DFT results

ZnHg₃Te₄ (Amm2) by DFT-HSE06 => volume of the conventional unit cell 536.7 Å³, number of formula units Z 2
ZrSnO₄ (Cmmm) by DFT-r2SCAN => volume of the conventional unit cell 150.2 Å³, number of atoms in the cell 12
cubic BaTiO3 (Pm-3m) by r2SCAN+D3 => volume of the conventional unit cell (Z = 1) 63.15 Å³
Sc2O2Se (P21/m) by DFT-HSE06 => volume of the conventional unit cell 154.2 Å³, number of formula units Z 2
NaAg₃ZrS₄ (P4̄3m) by DFT-PBEsol => volume of the conventional unit cell (9 atoms) 218.6 Å³
TiMoCoPt (F-43m) by PET-OMat-S (machine-learned potential) (remark: not the ground state) => volume of the conventional unit cell (Z = 4) 227.3 Å³, volume per atom 14.20 Å³
SrTc₂P₂ (I4/mmm) by DFT-r2SCAN => volume of the conventional unit cell (Z = 2) 187.2 Å³
ReSSe (F4̄3m) by PET-MAD-S 1.6 (machine-learned potential) => volume of the conventional unit cell 908.2 Å³, number of atoms in the cell 48
CsRbH₂Cl₄ (I422) by PET-OMat-S (machine-learned potential) => volume of the conventional unit cell 479.6 Å³, number of atoms in the cell 16, volume per atom 29.97 Å³
Ta₂MoO₈ (Cmm2) by SevenNet-l3i5 (machine-learned potential) => volume of the conventional unit cell (Z = 2) 314.2 Å³
Rb₂TiBrCl₅ (I4mm) by DFT-HSE06 => volume of the conventional unit cell (Z = 2) 538.4 Å³
MgZnS₂ (Pmc2₁) by DFT-r2SCAN => volume of the conventional unit cell 169.0 Å³, number of formula units Z 2, volume per atom 21.13 Å³
LiMnNbO4 (Imma) by MACE-MPA-0 (machine-learned potential) (remark: not the ground state) => volume of the conventional unit cell (28 atoms) 359.2 Å³
cubic titania (Fm3̄m) by DFT-PBE => volume of the conventional unit cell 113.5 Å³, number of formula units Z 4, volume per atom 9.459 Å³
MnRu₂Co₃ (C2/m) by MACE-MPA-0 (machine-learned potential) => volume of the conventional unit cell 146.9 Å³, number of formula units Z 2, volume per atom 12.24 Å³
Al3BP4 (P-43m) by DFT-PBEsol => volume of the conventional unit cell (Z = 1) 144.0 Å³
rock salt terbium mononitride by DFT (LDA) => volume of the conventional unit cell (8 atoms) 114.1 Å³, volume per atom 14.26 Å³
Fe₂Ni₃ (C2/m) by DFT-r2SCAN => volume of the conventional unit cell 110.8 Å³, number of formula units Z 2
TaNbS₅ (P4/nmm) by MACE-MPA-0 (machine-learned potential) (remark: doubtful: it relaxed to a cell whose proportions differ from the given one's by over 8%) => volume of the conventional unit cell (Z = 2) 383.3 Å³
ordered In₀.₅Al₀.₅N (C2/m) by DFT-PBEsol => volume of the conventional unit cell 168.7 Å³, number of atoms in the cell 16
K₂TeCl₄I₂ (I4/mmm) by DFT (LDA) => volume of the conventional unit cell (Z = 2) 544.2 Å³, volume per atom 30.23 Å³
MnPt₈ (I4/mmm) by PET-OMat-S (machine-learned potential) => volume of the conventional unit cell 276.5 Å³, number of formula units Z 2
Rb₃ICl₂F₆ (C2/m) by vdW-DF2 (remark: doubtful: it relaxed to a cell whose proportions differ from the given one's by over 8%) => volume of the conventional unit cell 668.8 Å³, number of atoms in the cell 24, volume per atom 27.87 Å³
Pd₃Al (Pm3̄m) by DFT-r2SCAN => volume of the conventional unit cell 58.05 Å³, number of atoms in the cell 4, volume per atom 14.51 Å³
SrWSiN4 (P1) by DFT-r2SCAN => volume of the conventional unit cell (Z = 4) 426.4 Å³, volume per atom 15.23 Å³
Mn₂B₃ (P6₃/mmc) by HISS => volume of the conventional unit cell (10 atoms) 75.64 Å³
potassium aluminum molybdate (KAlMo₂O₈) (P3̄m1) by DFT-HSE06 => volume of the conventional unit cell (12 atoms) 193.4 Å³, volume per atom 16.12 Å³
Ba₂TiSnO₆ (Amm2) by optB88-vdW => volume of the conventional unit cell 284.7 Å³, number of atoms in the cell 20, volume per atom 14.24 Å³
Ra₂Mg₃H₁₀ (C2/m) by DFT-r2SCAN => volume of the conventional unit cell 806.4 Å³, number of formula units Z 4, volume per atom 13.44 Å³
BiSbTe₃ (Cc) by DFT (LDA) => volume of the conventional unit cell 645.1 Å³, number of atoms in the cell 20
FeMn2Si2 (Immm) by DFT-r2SCAN => volume of the conventional unit cell (Z = 2) 126.1 Å³
AlSBr (P2₁/m) by r2SCAN+D3(BJ) => volume of the conventional unit cell 158.8 Å³, number of formula units Z 2